BaPdWO6 in P312, #149
functional: DFT-r2SCAN
average Bader volume per Ba atom: 25.8 Å^3
average Bader volume per Pd atom: 11.2 Å^3
average Bader volume per W atom: 8.8 Å^3
average Bader volume per O atom: 15.1 Å^3

Fr2(OH)Br in P21/m
functional: r²SCAN+rVV10
average Bader volume per Fr atom: 43.2 Å^3
average Bader volume per O atom: 20.2 Å^3
average Bader volume per H atom: 4.4 Å^3
average Bader volume per Br atom: 44.8 Å^3

TmAgS2 in I41md
functional: DFT-r2SCAN
average Bader volume per Ag atom: 19.8 Å^3
average Bader volume per Tm atom: 14.2 Å^3
average Bader volume per S atom: 25.5 Å^3

LiCuNp2O2Te2 in P-4m2, #115
functional: DFT-r2SCAN
average Bader volume per Li atom: 3.4 Å^3
average Bader volume per Cu atom: 16.8 Å^3
average Bader volume per Np atom: 20.3 Å^3
average Bader volume per O atom: 12.5 Å^3
average Bader volume per Te atom: 36.5 Å^3

AlB2-type yttrium diboride
functional: DFT-r2SCAN
average Bader volume per Y atom: 13.4 Å^3
average Bader volume per B atom: 11.5 Å^3

anti-bixbyite calcium nitride
functional: DFT-r2SCAN
average Bader volume per Ca atom: 14.5 Å^3
average Bader volume per N atom: 24.6 Å^3

ScNi5Ge2 in Immm
functional: DFT-r2SCAN
average Bader volume per Sc atom: 11.2 Å^3
average Bader volume per Ni atom: 12.8 Å^3
average Bader volume per Ge atom: 14.9 Å^3

AuTeBr8 in P-1, #2
functional: r²SCAN+rVV10
average Bader volume per Au atom: 22.1 Å^3
average Bader volume per Te atom: 21.0 Å^3
average Bader volume per Br atom: 35.1 Å^3